Computed values

Calculations on C6H4FNO (P2_1) with HSE06+D3 yield a unit cell volume of 276.6 Å³ and a number of atoms in the cell of 26.
With r²SCAN, we obtain for W3MoC4 (P-6m2) a volume of the conventional unit cell of 83.20 Å³ and a number of formula units Z of 1.
Calculations on RbCuF6 (R-3) with B1WC yield a unit cell volume (hexagonal axes) of 367.1 Å³ and a number of atoms in the cell of 24.
Calculations on PbBi2SnO6 (R3) with LDA yield a conventional cell volume (hexagonal axes) of 452.5 Å³ and a number of atoms in the cell of 30.
Calculations on Hf2Nb4Ag (I4/mmm) with r²SCAN yield a unit cell volume of 266.1 Å³ and a number of formula units Z of 2.
Calculations on Ti4Co2AuIn4 (P2/m) with SevenNet-l3i5 (machine-learned potential) yield a conventional cell volume (11 atoms) of 197.1 Å³.
With PET-OMAD-S (machine-learned potential), we obtain for SiSn (Pmma) a cell volume V (4 atoms) of 106.6 Å³.
Calculations on Li2BiPuO6 (R-3) with r²SCAN+U yield a volume of the unit cell (hexagonal axes) of 387.6 Å³ and a number of formula units Z of 3.
With r²SCAN+U+rVV10, we obtain for Mn2I3F (C2) a volume of the conventional unit cell of 372.5 Å³, a number of formula units Z of 2 and a volume per atom of 31.04 Å³.
Calculations on SnGeS2Se2 (P222) with r²SCAN+D3(BJ) yield a unit cell volume of 351.2 Å³ and a number of atoms in the cell of 12.
Calculations on Ni5Zn3Al2 (P4/mmm) with r²SCAN yield a unit cell volume (Z = 1) of 116.4 Å³.
With HSE06+D3, we obtain for ZrP2O6F2 (P-3m1) a unit cell volume (Z = 1) of 150.6 Å³.
Calculations on ScTi2N3 (P-3m1) with r²SCAN+SOC yield a conventional cell volume of 60.10 Å³ and a number of formula units Z of 1.
Calculations on Sc4SiS3 (I4/mmm) with r²SCAN yield a conventional cell volume (16 atoms) of 295.2 Å³ and a volume per atom of 18.45 Å³.
With SevenNet-l3i5 (machine-learned potential), we obtain for KNa2AuS2 (Pnnm) (remark: doubtful: it relaxed to a cell whose proportions differ from the given one's by over 8%) a conventional cell volume (Z = 2) of 337.4 Å³ and a volume per atom of 28.12 Å³.
With HSE06+D3, we obtain for Cs3AgZnGaSb3 (P-6) a conventional cell volume of 314.9 Å³ and a number of formula units Z of 1.
With r²SCAN+rVV10, we obtain for Ra3In2Bi4 (C2/m) a volume of the conventional unit cell of 731.5 Å³, a number of formula units Z of 2 and a volume per atom of 40.64 Å³.
Calculations on ScSbO3 (P-31c) with r²SCAN yield a unit cell volume (20 atoms) of 341.2 Å³.
With GGA-PBE, we obtain for MoSi2-type rhenium disilicide a volume of the unit cell (Z = 2) of 79.98 Å³ and a volume per atom of 13.33 Å³.
Calculations on CaPbHfTiO6 (I-4) with PBEsol+U yield a unit cell volume (Z = 2) of 250.7 Å³.
With r²SCAN+rVV10, we obtain for MnH2Se2 (C2/m) a unit cell volume (Z = 2) of 186.5 Å³.
Calculations on Fe3AlH (Pm-3m) with r²SCAN yield a unit cell volume of 50.75 Å³ and a number of formula units Z of 1.
Calculations on BaCu2Ni (R3m) with r²SCAN+SOC yield a cell volume (hexagonal axes) of 246.0 Å³ and a number of formula units Z of 3.
With r²SCAN, we obtain for Cd4ZnHgS4Se2 (Cm) a unit cell volume (Z = 2) of 611.6 Å³ and a volume per atom of 25.49 Å³.